First-principles data

Task: estimate the r2SCAN result for CaCu2S2 in P-3m1.
Answer: unit cell volume (Z = 1) 85.45 Å³

Task: estimate the r2SCAN result for LaYPtRh in Amm2.
Answer: cell volume V (Z = 2) 183.9 Å³

Task: estimate the PBEsol result for MoCrC2Se2 in P2/m.
Answer: unit cell volume (6 atoms) 85.47 Å³ and volume per atom 14.25 Å³

Task: estimate the r2SCAN result for Li2GdSiO3N in Cm.
Answer: volume of the unit cell (Z = 2) 165.4 Å³

Task: estimate the LDA result for zinc-blende AlAs in F-43m.
Answer: unit cell volume (8 atoms) 178.6 Å³

Q: What does PBEsol give for NbW4Ge3Si7 in Cm?
A: The unit cell volume (30 atoms) is 420.4 Å³.

Task: estimate the PBEsol result for TiNbCN in P2_1/m.
Answer: unit cell volume 81.67 Å³, number of atoms in the cell 8 and volume per atom 10.21 Å³

Q: What does r²SCAN+rVV10 give for HgIn2Te in R-3m?
A: The unit cell volume (hexagonal axes) is 339.6 Å³ and the number of formula units Z is 3.

Task: estimate the r2SCAN result for orthorhombic perovskite YInO3.
Answer: conventional cell volume 258.6 Å³, number of formula units Z 4 and volume per atom 12.93 Å³

Task: estimate the PET-MAD-S 1.6 (machine-learned potential) result for In3Ga2NSb4 in Imm2.
Answer: conventional cell volume 556.1 Å³, number of atoms in the cell 20 and volume per atom 27.81 Å³

Task: estimate the PET-OMAD-S (machine-learned potential) result for SrRh2Sn2 in I4/mmm.
Answer: unit cell volume 220.3 Å³ and number of atoms in the cell 10

Q: What does revPBE+D3 give for Ga7P5As2 in R3m?
A: The cell volume (hexagonal axes, 42 atoms) is 909.5 Å³.

Q: What does HSE06 give for CeFeGa2 in Cmcm (remark: doubtful: it relaxed to a cell whose proportions differ from the given one's by over 8%)?
A: The cell volume is 281.4 Å³ and the number of formula units Z is 4.

Q: What does r2SCAN give for Si3Ge5 in Amm2?
A: The volume of the conventional unit cell is 347.2 Å³ and the number of formula units Z is 2.

Task: estimate the PET-OMat-S (machine-learned potential) result for Au2ZnSiTe4 in I-4.
Answer: volume of the conventional unit cell 482.2 Å³, number of atoms in the cell 16 and volume per atom 30.13 Å³

Task: estimate the r²SCAN+D3(BJ) result for ZrPt2SSe5 in P3m1.
Answer: cell volume 197.0 Å³ and number of formula units Z 1

Task: estimate the LDA result for Hg2GePbBi4 in I-4.
Answer: conventional cell volume (16 atoms) 564.3 Å³

Task: estimate the r2SCAN result for CuVS2 in P-3m1 (remark: not the ground state).
Answer: volume of the conventional unit cell 60.89 Å³ and number of formula units Z 1

Q: What does HSE06 give for α-Ga2O3 in R-3c?
A: The conventional cell volume (hexagonal axes, 30 atoms) is 288.9 Å³.

Q: What does SevenNet-0+D3(BJ) (machine-learned potential) give for beta-Mg2P2O7?
A: The unit cell volume is 235.7 Å³ and the number of formula units Z is 2.

Task: estimate the r2SCAN result for layered hexagonal AlN in P63/mmc.
Answer: cell volume (Z = 2) 38.84 Å³ and volume per atom 9.710 Å³

Q: What does PBE+U give for SrCoAsO5 in C2?
A: The volume of the conventional unit cell is 703.7 Å³, the number of formula units Z is 6 and the volume per atom is 14.66 Å³.

Q: What does HSE06 give for CaSnO3 in Pnma?
A: The conventional cell volume is 246.8 Å³ and the number of atoms in the cell is 20.

Task: estimate the r2SCAN result for BaGaTh6N4 in P4/mmm.
Answer: unit cell volume 275.3 Å³ and number of atoms in the cell 12